Simulation summary

- VMoO₅F (Pc, No. 7): Meep, on r2SCAN+U with the gap of HSE06 WGP ER (λ = 248 nm) 38.4 dB, WGP transmittance at 248 nm 39 %